## cubic Cu3Cr (space group Pm-3m, cubic)
DFT (PBEsol) results
remark: not the ground state; doubtful
net spin moment: 0.0 μB/atom

## tetragonal NiSrSi3 (space group I4mm, tetragonal)
r2SCAN meta-GGA results
mean formation energy of a set of vacancies: 1.20 eV

## cubic Ru3ScC (space group Pm-3m, cubic)
r2SCAN meta-GGA results
F_vib(50 K): 50 meV per atom
F_vib(100 K): 48 meV per atom
F_vib(200 K): 35 meV per atom
F_vib(298 K): 14 meV per atom
F_vib(600 K): -92 meV per atom
F_vib(1000 K): -290 meV per atom

## Cs2MgVCl6 (space group P-3m1)
r2SCAN+U+rVV10 results
average partial charge on cesium by Bader partitioning: 0.88 e
average partial charge on magnesium by Bader partitioning: 1.73 e
average partial charge on vanadium by Bader partitioning: 1.41 e
average partial charge on chlorine by Bader partitioning: -0.82 e

## hexagonal Ni6MgP4 (space group P-6m2, hexagonal)
r2SCAN meta-GGA results
CIE 1976 lightness: 72
a* (CIELAB colour): 3
CIELAB b* (+ yellow, − blue): 5
colour coordinate C* (CIELAB): 6

## La6CBi3 (space group P21/c)
r2SCAN+rVV10 results
barycentre of the filled part of the Bi 6s band referenced to the Fermi energy: -10.83 eV
occupation n_6p per Bi atom: 3.6
barycentre of the filled part of the Bi 6p band referenced to the Fermi energy: -2.40 eV

## trigonal Be2LaLiH8 (space group P-3, trigonal)
r2SCAN meta-GGA results
average partial charge on lithium by Bader partitioning: 0.89 e
average partial charge on lanthanum by Bader partitioning: 1.96 e
average partial charge on beryllium by Bader partitioning: 1.63 e
average partial charge on hydrogen by Bader partitioning: -0.76 e

## tetragonal Ni5Cr (space group P4/mmm, tetragonal)
MACE-MPA-0 (machine-learned potential) results
softest optical mode frequency at q = 0 (negative if unstable): 106.4 cm-1

## Zr2Ru3In (space group P4/mmm)
r2SCAN meta-GGA results
g(E_F): 0.39 per eV per atom

## Ba8Sn2Bi (space group C2/m)
r2SCAN meta-GGA results
mean Bader atomic volume of barium: 42.3 Å3
mean Bader atomic volume of tin: 64.3 Å3
mean Bader atomic volume of bismuth: 67.6 Å3

## triclinic FeC3O3S (space group P-1, triclinic)
r2SCAN meta-GGA results
B_0: 5 GPa

## quaternary Heusler RuCoVSi
r2SCAN meta-GGA results
occupation n_3d per V atom: 3.9
barycentre of the filled part of the V 3d band referenced to the Fermi energy: -2.52 eV
occupation n_3d per Co atom: 7.9
barycentre of the filled part of the Co 3d band referenced to the Fermi energy: -2.38 eV
occupation n_4d per Ru atom: 7.5
barycentre of the filled part of the Ru 4d band referenced to the Fermi energy: -3.33 eV

## tetragonal ErSF (space group P4/nmm, tetragonal), (1 0 0) slab, terminated by ErSF over ErSF
r2SCAN meta-GGA results
remark: 4f levels left out
theoretical surface gap: 1.75 eV

## monoclinic Ti2RbCl6 (space group C2/m, monoclinic)
r2SCAN+SOC results
orbital magnetic moment of titanium with spins along the b axis: -0.018 μB
orbital moment of Ti with magnetisation in the [1 0 −0.51] direction: -0.022 μB

## rhombohedral ordered NaHg0.5Zn0.5Br3 (space group R32, rhombohedral)
HSE06 hybrid DFT results
theoretical energy gap: 3.7 eV

## trigonal Mn2AgTl3Cl8 (space group P-3m1, trigonal)
r2SCAN+U+rVV10 results
basal-plane hole effective mass: 2.0 m_e
hole mass parallel to the c-axis: 47 m_e